r2SCAN run on AlZn2Ag3 in No. 123 finished: plasma energy ħω_p = 8.00 eV, √⟨v_F²⟩ = 13.7 ×10⁵ m/s, product of resistivity and mean free path = 10.9 ×10⁻¹⁶ Ω m², min. plasma freq. = 7.57 eV, maximum plasma frequency = 8.21 eV, product of resistivity and electron mean free path along the most favourable axis = 10.4 ×10⁻¹⁶ Ω m²
r2SCAN run on Al2AgY5 in No. 140 finished: plasma energy ħω_p = 1.45 eV, √⟨v_F²⟩ = 1.74 ×10⁵ m/s, product of resistivity and mean free path = 44.9 ×10⁻¹⁶ Ω m², min. plasma freq. = 1.39 eV, maximum plasma frequency = 1.48 eV, product of resistivity and electron mean free path along the most favourable axis = 44.2 ×10⁻¹⁶ Ω m²
r2SCAN run on Ta3Hf2Ge4 in No. 14 finished: plasma energy ħω_p = 3.41 eV, √⟨v_F²⟩ = 4.89 ×10⁵ m/s, product of resistivity and mean free path = 21.8 ×10⁻¹⁶ Ω m², min. plasma freq. = 3.14 eV, maximum plasma frequency = 3.66 eV, product of resistivity and electron mean free path along the most favourable axis = 19.5 ×10⁻¹⁶ Ω m²
r2SCAN run on CaTaGe3 in P63/mmc finished: plasma energy ħω_p = 3.29 eV, √⟨v_F²⟩ = 6.01 ×10⁵ m/s, product of resistivity and mean free path = 28.5 ×10⁻¹⁶ Ω m², min. plasma freq. = 2.99 eV, maximum plasma frequency = 3.44 eV, product of resistivity and electron mean free path along the most favourable axis = 27.2 ×10⁻¹⁶ Ω m²
r2SCAN run on Zn8Ag in No. 12 finished: plasma energy ħω_p = 7.02 eV, √⟨v_F²⟩ = 11.0 ×10⁵ m/s, product of resistivity and mean free path = 12.6 ×10⁻¹⁶ Ω m², min. plasma freq. = 6.50 eV, maximum plasma frequency = 7.76 eV, product of resistivity and electron mean free path along the most favourable axis = 10.9 ×10⁻¹⁶ Ω m²
r²SCAN+rVV10 run on Ac2GeTe in No. 166 finished: plasma energy ħω_p = 0.50 eV, √⟨v_F²⟩ = 3.19 ×10⁵ m/s, product of resistivity and mean free path = 711 ×10⁻¹⁶ Ω m², min. plasma freq. = 0.39 eV, maximum plasma frequency = 0.55 eV, product of resistivity and electron mean free path along the most favourable axis = 619 ×10⁻¹⁶ Ω m²
r2SCAN run on Fe2YSi3 in No. 63 finished: plasma energy ħω_p = 2.67 eV, √⟨v_F²⟩ = 2.84 ×10⁵ m/s, product of resistivity and mean free path = 20.6 ×10⁻¹⁶ Ω m², min. plasma freq. = 2.40 eV, maximum plasma frequency = 2.92 eV, product of resistivity and electron mean free path along the most favourable axis = 18.3 ×10⁻¹⁶ Ω m²
r2SCAN run on Ag2LaBa in No. 31 finished: plasma energy ħω_p = 2.43 eV, √⟨v_F²⟩ = 2.84 ×10⁵ m/s, product of resistivity and mean free path = 25.6 ×10⁻¹⁶ Ω m², min. plasma freq. = 2.23 eV, maximum plasma frequency = 2.57 eV, product of resistivity and electron mean free path along the most favourable axis = 23.6 ×10⁻¹⁶ Ω m²